With r2SCAN+U, we obtain for holmium chromate(V) in I4_122 an incompressibility of 146 GPa.
With r2SCAN meta-GGA, we obtain for La3ZnIn2 in P4/mmm an occupation n_5s per In atom of 1.2, an occupied In 5s band center relative to the Fermi level of -5.24 eV, an occupation n_5p per In atom of 2.0 and an occupied In 5p band center relative to the Fermi level of -1.34 eV.
Calculations on Ba6Te3SCl2 in C2/m with r2SCAN+rVV10 yield a mean atoms-in-molecules (AIM) basin volume for Ba of 30.0 Å^3, a mean atoms-in-molecules (AIM) basin volume for Te of 52.4 Å^3, a mean atoms-in-molecules (AIM) basin volume for S of 38.3 Å^3 and a mean atoms-in-molecules (AIM) basin volume for Cl of 34.6 Å^3.
With r2SCAN meta-GGA, we obtain for the interface between Ca3Mn and hafnium silicate (remark: a learned potential made the glass; this method failed a lab check: effective work function on HfO₂) an effective work function (EWF) of 3.52 eV.